Calculations on Y2Cd [I4/mmm] with r2SCAN+rVV10 yield a volume of the conventional unit cell (Z = 2) of 170.0 Å³.
Calculations on HSi2O3Cl [R3] with r2SCAN+rVV10 yield a volume of the conventional unit cell (hexagonal axes, Z = 3) of 352.6 Å³.